PdNa₂F₄ (space group P2₁/c), mobile electrons by HSE06 with spin–orbit coupling (remark: The electrons are so heavy that they may hop rather than move in bands, which the calculation assumes) => thermopower S with 1e+18 carriers/cm³ at 600 K -866 μV K⁻¹, thermopower S with 1e+19 carriers/cm³ at 600 K -667 μV K⁻¹, thermopower S with 1e+20 carriers/cm³ at 600 K -468 μV K⁻¹, thermopower S with 1e+21 carriers/cm³ at 600 K -267 μV K⁻¹
Au₂PdMg₆ (space group P3̄m1) by r2SCAN meta-GGA => ε1 at 633 nm -20, imaginary part of the dielectric constant at a wavelength of 633 nm 22
HgN₃ (space group P2₁/c) by r²SCAN+rVV10 => effective mass of electrons 1.70 m_0
GaAlW₄ (space group Cmmm) by PET-MAD-S 1.6 (machine-learned potential) => Γ-point frequency of the computational cell's topmost phonon branch 332.0 cm-1, excess enthalpy over a mechanical mixture of I4/mmm W₂Al and I4/mmm W₂Ga 1.341 meV atom⁻¹
akimotoite (MgSiO₃) (space group R3̄), native Si interstitial by HSE06 hybrid DFT => transition level ε(0/+1) measured from the VBM 6.15 eV, donor ionization energy (0/+1) 1.98 eV, transition level ε(-2/0) measured from the VBM 6.98 eV, transition level ε(-2/0) measured down from the CBM 1.15 eV
ilmenite-type CdGeO₃(101̄1) surface, O-terminated, with Ge beneath, from the bulk band edges by r2SCAN meta-GGA => surface electron affinity χ 5.82 eV
MgBa₅ (space group C2/m) by r2SCAN meta-GGA => volume per atom 57.9 A^3/atom
Zr₂BBi (space group P6₃/mmc) by r2SCAN meta-GGA => resistivity × MFP, worst axis 16.9 ×10⁻¹⁶ Ω m²
Ti₄Cd₂SiC (space group P2/m), superlattice with 1/1 periodicity by DFT-LDA => volume per atom 16.0 A^3/atom
GaNi₄Ge₃ (space group Cm) by r2SCAN meta-GGA => Ni 3d partial density of states at the Fermi level per eV per Ni atom 0.53, Ga 4s partial density of states at the Fermi level per eV per Ga atom 0.040, Ga 4p partial density of states at the Fermi level per eV per Ga atom 0.20, Ge 4s partial density of states at the Fermi level per eV per Ge atom 0.047, Ge 4p partial density of states at the Fermi level per eV per Ge atom 0.30
HfSiS(001) surface (space group P4/nmm), S-terminated, with Hf beneath by r2SCAN meta-GGA => mean of the two principal surface stresses (tension positive) 3.4 N/m
NdIrP (space group I41md) by r2SCAN meta-GGA => imaginary part of the interband dielectric function at 0.5 eV 44, imaginary part of the interband dielectric function at 0.75 eV 20, imaginary part of the interband dielectric function at 1 eV 25, imaginary part of the interband dielectric function at 1.25 eV 23, imaginary part of the interband dielectric function at 1.5 eV 20, imaginary part of the interband dielectric function at 2 eV 17
Hg0.1875Cd0.8125S/Cd0.4375Mg0.5625S on Hg0.1875Cd0.8125S(001) by HSE06 with spin–orbit coupling => electron barrier from Hg₀.₁₈₇₅Cd₀.₈₁₂₅S into Cd₀.₄₃₇₅Mg₀.₅₆₂₅S 0.945 eV, hole barrier from Hg₀.₁₈₇₅Cd₀.₈₁₂₅S into Cd₀.₄₃₇₅Mg₀.₅₆₂₅S 0.470 eV, theoretical Eg(Hg₀.₁₈₇₅Cd₀.₈₁₂₅S) 1.737 eV, theoretical Eg(Cd₀.₄₃₇₅Mg₀.₅₆₂₅S) 3.151 eV
RuO₂(001) surface (space group Pbcn) by r2SCAN meta-GGA => electron work function 5.41 eV; vs observed: RuO2 (tetragonal, P42/mnm): work function 5.2 eV
W₂EuKO₈ (space group C2/c) by r2SCAN meta-GGA => electron effective mass m* parallel to the reciprocal axis a* 20 m_0
GaRh₂Mg (space group Fm3̄m) by r2SCAN meta-GGA => R(450 nm) 44 %, R(550 nm) 49 %, R(633 nm) 51 %, R(650 nm) 52 %